Ru₃Ca₂O₈ (space group #12); DFT (r2SCAN); cell volume (Z = 2) 332.5 Å³
CeSF (space group P63/mmc); DFT (PBEsol); cell volume 107.3 Å³; number of atoms in the cell 6
cubic strontium disilicide; SevenNet-0 (machine-learned potential); cell volume (12 atoms) 282.9 Å³
CdHgZnS3 (space group P3m1); Stillinger-Weber (force field); cell volume (6 atoms) 138.6 Å³; volume per atom 23.09 Å³
NiCo₂Ti₅Zr₂ (space group #127); DFT (r2SCAN); cell volume 322.6 Å³; number of atoms in the cell 20
sodium perruthenate (space group #88); DFT (r2SCAN); cell volume (Z = 4) 322.3 Å³
delafossite copper(I) gallium oxide (space group #166); DFT (r2SCAN); cell volume (hexagonal axes) 131.3 Å³; number of formula units Z 3
SnSSe (space group #8); r²SCAN+D3(BJ); cell volume 445.3 Å³; number of atoms in the cell 18; volume per atom 24.74 Å³
Bi₃BaSb (space group #2); r²SCAN+rVV10; cell volume (10 atoms) 349.4 Å³
OsRuTi₂ (space group #225); DFT (PBEsol); cell volume (16 atoms) 227.7 Å³; volume per atom 14.23 Å³
RuPdCaSi₂ (space group #22); hybrid DFT (HSE06); cell volume 335.8 Å³; number of formula units Z 4; volume per atom 16.79 Å³
V₂NaO₄ (space group #59); r²SCAN+U; cell volume (Z = 4) 333.5 Å³
LaZrSi (space group P4/nmm); LAK; cell volume (6 atoms) 157.1 Å³; volume per atom 26.18 Å³
Co₁₅Mn₂La₂ (space group #166); DFT (r2SCAN); cell volume (hexagonal axes, 57 atoms) 765.5 Å³; volume per atom 13.43 Å³
Ti₃CaN₄ (space group #139); DFT (r2SCAN); cell volume (Z = 2) 166.6 Å³; volume per atom 10.41 Å³
CaScAg2Ge2 (space group P-3m1); MACE-MPA-0 (machine-learned potential); cell volume (6 atoms) 125.1 Å³; volume per atom 20.85 Å³
L12 InAg₃; DFT-LDA; cell volume 68.43 Å³; number of atoms in the cell 4
PbHf₂GeO₈ (space group #65); DFT (r2SCAN); cell volume (24 atoms) 289.1 Å³
Y₅Ge₃C (space group #193); DFT (PBEsol); cell volume (Z = 2) 391.9 Å³
chalcopyrite ZnGeSb₂ (space group #122); MACE-MPA-0 (machine-learned potential); cell volume (Z = 4) 470.1 Å³
V4Mo3Al (space group P4/mmm); DFT (r2SCAN); cell volume 114.6 Å³; number of formula units Z 1; volume per atom 14.32 Å³
pyrochlore La2Ti2O7 (space group Fd-3m); DFT (PBE); cell volume (88 atoms) 1159 Å³; volume per atom 13.17 Å³
Pd₂Pt₅Cd (space group #139); MACE-MPA-0 (machine-learned potential); cell volume (16 atoms) 254.7 Å³; volume per atom 15.92 Å³
Pd5B2 (space group P-3m1); DFT (r2SCAN); cell volume 89.67 Å³; number of formula units Z 1
TiZrSe₄ (space group #10); optB86b-vdW; cell volume 139.7 Å³; number of formula units Z 1
RbBa₃N₃Te₃ (space group #10); DFT (r2SCAN); cell volume 355.6 Å³; number of atoms in the cell 10; volume per atom 35.56 Å³
elemental silicon-III; GFN1-xTB (tight binding); cell volume 322.6 Å³; number of atoms in the cell 16; volume per atom 20.16 Å³
Ruddlesden–Popper Sr3Ti2O7 (space group I4/mmm); DFT (r2SCAN); cell volume 309.8 Å³; number of formula units Z 2
GaBaH₅ (space group #216); DFT-LDA; cell volume 309.4 Å³; number of formula units Z 4
FeVTa₆ (space group #139); PET-OMat-S (machine-learned potential); cell volume 266.8 Å³; number of formula units Z 2
PdZrSc₂O (space group #123); DFT (r2SCAN); cell volume 82.60 Å³; number of formula units Z 1
InAg₂Sr₂ (space group #15); PET-OMat-S (machine-learned potential); cell volume (20 atoms) 585.3 Å³; volume per atom 29.27 Å³